First-principles data

Cl15 Os1 Zr6 [Im-3m]
functional: DFT (r2SCAN)
average spin moment per Zr atom including induced moments: 0.15 μ_B

As2 Co2 Sr1 [I4/mmm]
functional: DFT (r2SCAN)
ρλ figure of merit along the worst transport axis: 23.9 ×10⁻¹⁶ Ω m²

eta-Zr₃Zn₃O
functional: DFT (r2SCAN)
compression modulus: 134 GPa

Hf2Zr8MnSb5 [I422], 121Sb Mössbauer spectrum
functional: DFT (r2SCAN)
average isomer shift relative to InSb: 2.35 mm/s

Cu1 Se7 Sn1 Y3 [P6₃]
functional: MACE-MPA-0 (machine-learned potential)
heat of formation: -1.3 eV atom⁻¹

As5 Ca8 I1 [I-4]
functional: r2SCAN+rVV10
G-modulus: 29.4 GPa
tensile modulus: 72.6 GPa
Poisson's ratio σ: 0.23
density: 3.75 g/cc
bulk modulus: 45.6 GPa
universal anisotropy index A^U: 0.31

rutile stannic oxide, point defect La_Sn
functional: DD-RSH-CAM
remark: further charges may be stable
zero-phonon line for electron capture in charge state 0: 2.29 eV
Franck-Condon shift dFC for capture of an electron by a center of charge 0: 1.40 eV
mean energy of the phonons coupled to electron capture by a center of charge 0: 48 meV
lower bound on the Huang–Rhys factor S for electron capture in charge state 0: 29.2
classical barrier for nonradiative electron capture in the 0 charge state: 0.14 eV
luminescence band maximum for radiative capture of an electron by the defect with charge 0: 0.89 eV

Br8 In3 Mn1 Na3 [R-3m]
functional: r2SCAN+U+rVV10
average spin moment per Mn atom including induced moments: 5 μ_B

B1 Cu1 S1 Se1 [Cc], hole carriers
functional: r2SCAN + spin-orbit coupling
thermoelectric power (TEP) at 600 K with doping of 1e+18 per cubic centimetre: 574 μV/K
thermoelectric power (TEP) at 600 K with doping of 1e+19 per cubic centimetre: 378 μV/K
thermoelectric power (TEP) at 600 K with doping of 1e+20 per cubic centimetre: 204 μV/K
thermoelectric power (TEP) at 600 K with doping of 1e+21 per cubic centimetre: 102 μV/K

Al3 As1 In1 Sb3 [R3m]
functional: DFT (PBEsol)
transverse sound velocity vt of the polycrystalline aggregate: 2.488 km s⁻¹
Debye temperature derived from elastic moduli: 268.9 K

Sb4 Te3 [R-3m]
functional: r2SCAN+rVV10
pressure coefficient of the highest-frequency mode: -0.9 cm-1/GPa
Grüneisen constant of the highest-frequency vibration: -0.16
lowest Grüneisen parameter among modes from 50 cm-1 upward: -0.3
K0: 32 GPa

melt-quenched amorphous Al₀.₁₃Te₀.₈₇O₁.₉₃₅
functional: r2SCAN+rVV10
remark: a learned potential made the glass
density: 5.383 g/cc
tensile modulus: 50.609 GPa
cation coordination number (mean): 4.074
mean bond length: 1.935 Å
E_form: -1.318 eV atom⁻¹

RhP [P63/mmc]
functional: hybrid DFT (HSE06)
calculated bandgap energy: 0.0 eV
observed: RhP (phase not stated): band gap 0 eV (a metal, no gap)

CsH2SI [Pmma]
functional: r2SCAN + spin-orbit coupling
valence-band spin-splitting energy: 0.00 meV
spin-splitting coefficient αVB: 0.00 eV Å
conduction band spin-splitting energy: 0.00 meV
conduction-band spin-splitting constant α: 0.00 eV Å

In1 Ir1 Li1 Nb1 [F-43m]
functional: DFT (r2SCAN)
average volume per atom: 16 Å³ per atom

Mg2 Pd9 Sn1 [I4mm]
functional: DFT (r2SCAN)
plasma energy ħω_p: 3.31 eV
rms band velocity at the Fermi level: 2.79 ×10⁵ m/s
product of electrical resistivity ρ and carrier mean free path λ: 16.3 ×10⁻¹⁶ Ω m²
ħω_p,min: 2.95 eV
maximum plasma frequency: 3.47 eV
ρ0λ along the best axis: 15.3 ×10⁻¹⁶ Ω m²

F2 Fe3 O4 [C2/m]
functional: r2SCAN+U
compression modulus: 158 GPa

As1 Nd1 O1 Ru1 [P4/nmm], free carriers (electrons)
functional: hybrid DFT (HSE06)
thermoelectric power (TEP) at 600 K with doping of 1e+18 per cubic centimetre: 2 μV/K
thermoelectric power (TEP) at 600 K with doping of 1e+19 per cubic centimetre: 3 μV/K
thermoelectric power (TEP) at 600 K with doping of 1e+20 per cubic centimetre: 3 μV/K
thermoelectric power (TEP) at 600 K with doping of 1e+21 per cubic centimetre: 5 μV/K

Pd3 Ti1 Zr2 [Imma]
functional: DFT (r2SCAN)
Zr 4d PDOS at EF (states/eV/Zr atom): 1.10
Ti 3d PDOS at EF (states/eV/Ti atom): 1.08
Pd 4d PDOS at EF (states/eV/Pd atom): 0.25

Ca2 O7 Ru2 [Ima2], evaluated at temperature T = 300 K
functional: DFT (r2SCAN)
κph: 2.1 W/(m·K)
lattice thermal conductivity κl in the absence of isotopic disorder: 2.1 W/(m·K)
κL at 100 nm grain size: 1.8 W/(m·K)
lattice thermal diffusivity (D_lat): 0.80 mm²/s
ρc_v: 2.66 MJ/(m³ K)
anharmonic phonon linewidth as a percentage of phonon frequency (weighted by heat capacity): 5.4

Bi1 Br6 Ce1 [C2/m]
functional: r2SCAN+rVV10
shortest Bi–Br distance: 2.85 Å
shortest Ce–Br distance: 2.89 Å

Sn(SO4)2·2H2O [P21/c]
functional: r2SCAN and r2SCAN+rVV10
largest ωLO among the polar modes: 3105 1/cm

(010) Co1 O14 S2 Te2 Y2 surface [P-1], O termination above O and OTe
functional: r2SCAN+U
outward relaxation of surface O atoms relative to the slab center: -0.14 Å

(100) Co3 Ni1 surface [Pm-3m], 2 Co termination above CoNi
functional: DFT (r2SCAN)
E_vac − EF: 4.4 eV